First-principles data

r²SCAN run on Ag3In5 (P63/mcm) finished: interband part of Im ε(ω) at a photon energy of 3 eV = 5.2, interband part of Im ε(ω) at a photon energy of 5 eV = 1.5